Computed values

When Fe<sub>4</sub>Ir in I4/m is calculated with r²SCAN, the volume of the unit cell (10 atoms) is 124.5 Å³.

We ran PBEsol on CsLi<sub>2</sub>CuO<sub>2</sub> in I4/mmm and found that its volume of the unit cell is 169.5 Å³ and its number of formula units Z is 2.

When Cs<sub>3</sub>LaSc<sub>2</sub>S<sub>6</sub> in Cm is calculated with PBEsol, the volume of the unit cell is 649.6 Å³ and the number of formula units Z is 2.

When Cd<sub>10</sub>SSe<sub>8</sub>Te in Cm is calculated with PET-MAD-S 1.6 (machine-learned potential), the volume of the unit cell is 1162 Å³ and the number of formula units Z is 2.

We ran r²SCAN+U on Co<sub>8</sub>O<sub>2</sub>(AsO<sub>6</sub>)(AsO<sub>4</sub>)<sub>2</sub> in P-1 and found that its volume of the unit cell is 291.3 Å³, its number of formula units Z is 1 and its volume per atom is 10.79 Å³.

When MgLuCu<sub>2</sub> in Fm-3m is calculated with WC, the volume of the unit cell (Z = 4) is 264.6 Å³ and the volume per atom is 16.54 Å³.

When Cs<sub>2</sub>Cu<sub>2</sub>CdBr<sub>6</sub> in C2/m is calculated with r²SCAN+rVV10, the volume of the unit cell (Z = 2) is 687.5 Å³ and the volume per atom is 31.25 Å³.

We ran r²SCAN on LiCrF<sub>3</sub> in Cmmm and found that its volume of the unit cell is 94.40 Å³, its number of atoms in the cell is 10 and its volume per atom is 9.440 Å³.

We ran r²SCAN on TiV2 in I4/mmm and found that its volume of the unit cell is 87.59 Å³ and its number of atoms in the cell is 6.

When PtGa in Pm-3m is calculated with mBEEF, the volume of the unit cell (Z = 1) is 28.95 Å³.

When La2RhPd3Sn4 in P-4m2 is calculated with r²SCAN, the volume of the unit cell (10 atoms) is 225.3 Å³ and the volume per atom is 22.53 Å³.

We ran r²SCAN on Ti2AlC MAX phase in P63/mmc and found that its volume of the unit cell is 110.9 Å³ and its number of atoms in the cell is 8.

We ran r²SCAN on SrGa<sub>2</sub> in P6/mmm and found that its volume of the unit cell is 76.97 Å³ and its number of formula units Z is 1.

We ran r²SCAN+rVV10 on InSbO3 in R3m and found that its volume of the unit cell (hexagonal axes) is 232.9 Å³ and its number of formula units Z is 3.

We ran r²SCAN+rVV10 on Bi<sub>3</sub>SbS<sub>6</sub> in P2<sub>1</sub>/m and found that its volume of the unit cell (20 atoms) is 519.6 Å³ and its volume per atom is 25.98 Å³.

When InSnF5 in Immm is calculated with SevenNet-0 (machine-learned potential), the volume of the unit cell is 293.3 Å³ and the number of formula units Z is 2.